First-principles data

Task: estimate the HSE06 result for HgLiNa2F6 (P1, No. 1).
Answer: theoretical Eg 1.55 eV

Q: What does HSE06 give for BiIn3Au4Ba2 (P-4m2, No. 115)?
A: The theoretical Eg is 0.00 eV.

Q: What does HSE06 give for MgBaS2 (Pnma, No. 62)?
A: The theoretical Eg is 2.90 eV.

Task: estimate the HSE06 result for Mg2SO (Cmmm, No. 65) (+3.6% shear strain between [010] and [100]).
Answer: theoretical Eg 3.33 eV

Q: What does PBEsol+D3(BJ) give for Sb4Te4I3Cl (Cm)?
A: The theoretical Eg is 0.58 eV.

Q: What does DD-RSH-CAM give for BeCaO2 (P3_121, No. 152)?
A: The theoretical Eg is 8.62 eV.

Q: What does r²SCAN give for Ni4Ru3Co3Y2 (P6/mmm, No. 191) (1 + 1 superlattice)?
A: The theoretical Eg is 0.00 eV.

Task: estimate the r²SCAN result for Al3RhSc4 (P4/mmm, No. 123).
Answer: theoretical Eg 0.00 eV

Q: What does HSE06 give for EuBaSi (Pnma, No. 62)?
A: The theoretical Eg is 0.14 eV.

Task: estimate the r²SCAN result for Li5Pt (C2/m, No. 12).
Answer: theoretical Eg 0.00 eV

Task: estimate the HSE06 result for C20H18B2N2O12 (P-1).
Answer: theoretical Eg 4.13 eV

Q: What does optB88-vdW give for InPdPt (C2/m, No. 12) (+5.4% shear strain between [010] and [001])?
A: The theoretical Eg is 0.00 eV.

Q: What does r²SCAN give for Ga2YGe2 (P-3m1, No. 164)?
A: The theoretical Eg is 0.00 eV.

Q: What does HSE06 give for a randomly substituted solid solution of ZnTi0.625Ge0.375O3 (R-3, No. 148)?
A: The theoretical Eg is 4.74 eV.

Task: estimate the HSE06 result for GaYSrS4 (P2_1/m, No. 11).
Answer: theoretical Eg 2.59 eV

Q: What does HSEsol give for Y3ZnN (Pm-3m, No. 221) (on the lattice of MgY3N)?
A: The theoretical Eg is 0.00 eV.

Q: What does HISS give for W5Se6Te4 (P-3m1, No. 164) (on the lattice of Pt5Se6Te4)?
A: The theoretical Eg is 0.00 eV.

Q: What does HSE06 give for C11H14BrKN4O2Pt (C2/m, No. 12)?
A: The theoretical Eg is 3.88 eV.

Q: What does HSE06 give for MnZnPbF6 (P-31c, No. 163)?
A: The theoretical Eg is 4.49 eV.

In experiments on AlAgTe2 (I-42d), the band gap is 2.27 eV.
Task: estimate the HSEsol result for chalcopyrite AlAgTe2.
Answer: theoretical Eg 2.09 eV

Task: estimate the r²SCAN result for In2Ag2GeO6 (C2/m, No. 12).
Answer: theoretical Eg 0.99 eV

Q: What does PBEsol+DMFT give for Au3AgPd4V4 (C2, No. 5)?
A: The theoretical Eg is 0.00 eV.

Q: What does OFR2 give for Nb2CSe2 (R-3m, No. 166)?
A: The theoretical Eg is 0.00 eV.

Q: What does r2SCAN, corrected for spin-orbit coupling give for Ba2HgS5 (Pnma)?
A: The theoretical Eg is 1.93 eV.

Task: estimate the WC result for ScAgGeO4 (I-4, No. 82).
Answer: theoretical Eg 1.78 eV

Q: What does HSE06 give for Si7N9 (P2_1/m, No. 11)?
A: The theoretical Eg is 2.60 eV.

Task: estimate the r²SCAN result for ScYSe (P4/nmm, No. 129) (+1.6% biaxial strain in the (001) plane).
Answer: theoretical Eg 0.00 eV

Q: What does optB88-vdW give for PdIr2La2 (C2/m, No. 12)?
A: The theoretical Eg is 0.00 eV.

Q: What does HISS give for VZrN2 (Pmma, No. 51)?
A: The theoretical Eg is 0.00 eV.

Task: estimate the HSE12s result for WNb2C3 (Amm2).
Answer: theoretical Eg 0.00 eV

Q: What does optB88-vdW give for CdPb4S3Se2 (I4mm, No. 107)?
A: The theoretical Eg is 0.26 eV.

Task: estimate the r²SCAN result for Sr2CaPN (P4/mmm).
Answer: theoretical Eg 0.66 eV